Simulation summary

- Mg1 Si2 Th1 [I4$_{1}$/amd, tetragonal]: r²SCAN interband part of Im ε(ω) at a photon energy of 0.5 eV 106, interband part of Im ε(ω) at a photon energy of 0.75 eV 58, interband part of Im ε(ω) at a photon energy of 1 eV 42, interband part of Im ε(ω) at a photon energy of 1.25 eV 30, interband part of Im ε(ω) at a photon energy of 1.5 eV 24, interband part of Im ε(ω) at a photon energy of 2 eV 21
- F3 Ir1 [Fd-3m, cubic]: r²SCAN calculated lowest direct energy gap with spin–orbit effects 1.57 eV
- HfZr3CN3 [Pm-3m]: r²SCAN volume per atom 12.2 Å³/atom
- Ca1 Cs1 N3 O6 [R3, rhombohedral], electrons: r²SCAN+SOC (remark: The electrons are so heavy that they may hop rather than move in bands, which the calculation assumes) absolute Seebeck coefficient S(T = 600 K) at doping level N = 1e+18 cm⁻³ -826 uV/K, absolute Seebeck coefficient S(T = 600 K) at doping level N = 1e+19 cm⁻³ -628 uV/K, absolute Seebeck coefficient S(T = 600 K) at doping level N = 1e+20 cm⁻³ -430 uV/K, absolute Seebeck coefficient S(T = 600 K) at doping level N = 1e+21 cm⁻³ -232 uV/K